compound & space group & functional & result \\
\hline
Ti₆SiTe₂ & P6̄2m & r2SCAN meta-GGA & Te 5p PDOS per atom integrated over occupied states 4.4; centroid of the occupied Te 5p PDOS (EF = 0) -5.23 eV \\
Rb₂NaAcCl₆ & P2₁/c & r2SCAN+rVV10 & Rb 4p PDOS per atom integrated over occupied states 6.0; Rb 4p-band center vs. VBM (occupied states) -8.09 eV; Ac 6d PDOS per atom integrated over occupied states 1.6; Ac 5f PDOS per atom integrated over occupied states 0.5; Ac 5f-band center vs. VBM (occupied states) -0.61 eV; Cl 3p PDOS per atom integrated over occupied states 5.6 \\
Y₂NiPtBi₂ & Pm & r2SCAN meta-GGA & Y 4d PDOS per atom integrated over occupied states 2.1; centroid of the occupied Y 4d PDOS (EF = 0) -2.83 eV; Ni 3d PDOS per atom integrated over occupied states 9.0; centroid of the occupied Ni 3d PDOS (EF = 0) -1.95 eV; Pt 5d PDOS per atom integrated over occupied states 9.0; centroid of the occupied Pt 5d PDOS (EF = 0) -3.80 eV \\
In₂AlCrSe₆ & C2/c & r2SCAN meta-GGA & Se 4p PDOS per atom integrated over occupied states 4.6; Se 4p-band center vs. VBM (occupied states) -2.70 eV \\
TlZnSbCl₆ & P312 & r2SCAN+rVV10 & Tl 6s PDOS per atom integrated over occupied states 2.0; Tl 6s-band center vs. VBM (occupied states) -3.22 eV; Tl 6p PDOS per atom integrated over occupied states 0.7; Zn 3d PDOS per atom integrated over occupied states 10; Zn 3d-band center vs. VBM (occupied states) -5.95 eV; Sb 5s PDOS per atom integrated over occupied states 2.0 \\
NiAsP & P2₁/c & r2SCAN meta-GGA & P 3p PDOS per atom integrated over occupied states 3.5; centroid of the occupied P 3p PDOS (EF = 0) -4.19 eV \\
Li₂SnGeSe₄ & Cm & r2SCAN+rVV10 & Sn 5s PDOS per atom integrated over occupied states 1.9; Sn 5s-band center vs. VBM (occupied states) -5.40 eV; Sn 5p PDOS per atom integrated over occupied states 1.7; Ge 4s PDOS per atom integrated over occupied states 1.3; Ge 4s-band center vs. VBM (occupied states) -9.63 eV; Ge 4p PDOS per atom integrated over occupied states 2.3 \\
K₄AuHI₂ & P2/m & r2SCAN+rVV10 & K 3p PDOS per atom integrated over occupied states 6.0; K 3p-band center vs. VBM (occupied states) -13.10 eV; Au 5d PDOS per atom integrated over occupied states 9.9; Au 5d-band center vs. VBM (occupied states) -1.77 eV; H 1s PDOS per atom integrated over occupied states 1.6; H 1s-band center vs. VBM (occupied states) -0.11 eV \\
CaLa₂GeN & P4/mmm & r2SCAN meta-GGA & Ge 4p PDOS per atom integrated over occupied states 3.3; centroid of the occupied Ge 4p PDOS (EF = 0) -2.00 eV; N 2p PDOS per atom integrated over occupied states 4.1; centroid of the occupied N 2p PDOS (EF = 0) -3.38 eV \\
C₁₀H₁₂N₂O₁₀Zn₂ & P2₁/c & r2SCAN+rVV10 & C 2p PDOS per atom integrated over occupied states 2.4; C 2p-band center vs. VBM (occupied states) -5.32 eV; O 2p PDOS per atom integrated over occupied states 4.8; O 2p-band center vs. VBM (occupied states) -3.47 eV \\
Y₂ScPt₉ & P4/mmm & r2SCAN meta-GGA & Y 4d PDOS per atom integrated over occupied states 2.2; centroid of the occupied Y 4d PDOS (EF = 0) -3.38 eV; Sc 3d PDOS per atom integrated over occupied states 1.8; centroid of the occupied Sc 3d PDOS (EF = 0) -3.09 eV; Pt 5d PDOS per atom integrated over occupied states 9.0; centroid of the occupied Pt 5d PDOS (EF = 0) -3.14 eV \\
Ba₂GaSiP & P2₁/m & r2SCAN+rVV10 & Ba 5p PDOS per atom integrated over occupied states 6.0; Ba 5p-band center vs. VBM (occupied states) -13.45 eV; Ga 4s PDOS per atom integrated over occupied states 1.2; Ga 4s-band center vs. VBM (occupied states) -6.89 eV; Ga 4p PDOS per atom integrated over occupied states 2.3; Si 3p PDOS per atom integrated over occupied states 3.5 \\
YCo3ZnB & P6/mmm & r2SCAN meta-GGA & B 2p PDOS per atom integrated over occupied states 2.7; centroid of the occupied B 2p PDOS (EF = 0) -4.09 eV \\
Ba₄NiO₆ & R3̄c & r2SCAN+U & Ba 5p PDOS per atom integrated over occupied states 5.8; Ba 5p-band center vs. VBM (occupied states) -11.01 eV; Ni 3d PDOS per atom integrated over occupied states 8.1; Ni 3d-band center vs. VBM (occupied states) -3.56 eV; O 2p PDOS per atom integrated over occupied states 5.2; O 2p-band center vs. VBM (occupied states) -1.61 eV \\
Ba₂RhZnN & P4/mmm & r2SCAN+rVV10 & Ba 5p PDOS per atom integrated over occupied states 6.0; centroid of the occupied Ba 5p PDOS (EF = 0) -13.68 eV; Rh 4d PDOS per atom integrated over occupied states 8.1; centroid of the occupied Rh 4d PDOS (EF = 0) -2.68 eV; Zn 3d PDOS per atom integrated over occupied states 10; centroid of the occupied Zn 3d PDOS (EF = 0) -7.57 eV \\
Ag(AsF₆)F & Imma & r2SCAN meta-GGA & F 2p PDOS per atom integrated over occupied states 5.5; F 2p-band center vs. VBM (occupied states) -2.97 eV \\
Zr4Nb2In3C3 & C2/c & r2SCAN meta-GGA & Zr 4d PDOS per atom integrated over occupied states 2.9; centroid of the occupied Zr 4d PDOS (EF = 0) -2.68 eV; Nb 4d PDOS per atom integrated over occupied states 4.0; centroid of the occupied Nb 4d PDOS (EF = 0) -2.81 eV; In 5s PDOS per atom integrated over occupied states 1.2; centroid of the occupied In 5s PDOS (EF = 0) -5.54 eV \\
LaCeCu₂O₂Se₂ & P4mm & r2SCAN meta-GGA & La 5d PDOS per atom integrated over occupied states 1.3; La 5d-band center vs. VBM (occupied states) -5.05 eV; La 4f PDOS per atom integrated over occupied states 0.2; La 4f-band center vs. VBM (occupied states) -4.05 eV; Ce 5d PDOS per atom integrated over occupied states 1.3; Ce 5d-band center vs. VBM (occupied states) -5.05 eV \\
ZnV₃O₈ & P2₁/m & r2SCAN+U & Zn 3d PDOS per atom integrated over occupied states 9.9; Zn 3d-band center vs. VBM (occupied states) -6.00 eV; V 3d PDOS per atom integrated over occupied states 2.9; V 3d-band center vs. VBM (occupied states) -4.75 eV; O 2p PDOS per atom integrated over occupied states 4.8; O 2p-band center vs. VBM (occupied states) -4.21 eV \\
ordered Mg₀.₇₅Zn₀.₂₅ & Cmcm & r2SCAN meta-GGA & Zn 3d PDOS per atom integrated over occupied states 10; centroid of the occupied Zn 3d PDOS (EF = 0) -7.58 eV \\
Sr₂Mn₂OSe₂F₂ & I4/mmm & r2SCAN meta-GGA & Mn 3d PDOS per atom integrated over occupied states 5.3; Mn 3d-band center vs. VBM (occupied states) -3.17 eV; O 2p PDOS per atom integrated over occupied states 5.2; O 2p-band center vs. VBM (occupied states) -4.80 eV; Se 4p PDOS per atom integrated over occupied states 5.2; Se 4p-band center vs. VBM (occupied states) -3.00 eV \\
BaY₄Si₃O₁₃ & P6₃ & r2SCAN meta-GGA & Ba 5p PDOS per atom integrated over occupied states 5.9; Ba 5p-band center vs. VBM (occupied states) -9.98 eV; Y 4d PDOS per atom integrated over occupied states 1.1; Y 4d-band center vs. VBM (occupied states) -2.74 eV; Si 3p PDOS per atom integrated over occupied states 0.9; Si 3p-band center vs. VBM (occupied states) -4.10 eV \\
C₁₇H₁₆Cl₃N₃O & P1̄ & r2SCAN+rVV10 & C 2p PDOS per atom integrated over occupied states 2.8; C 2p-band center vs. VBM (occupied states) -5.34 eV; H 1s PDOS per atom integrated over occupied states 0.7; H 1s-band center vs. VBM (occupied states) -6.17 eV; O 2p PDOS per atom integrated over occupied states 4.6; O 2p-band center vs. VBM (occupied states) -3.15 eV \\
C₆H₁₂Li₂O₁₂S₂ & P1̄ & r2SCAN+rVV10 & S 3p PDOS per atom integrated over occupied states 1.3; S 3p-band center vs. VBM (occupied states) -7.24 eV \\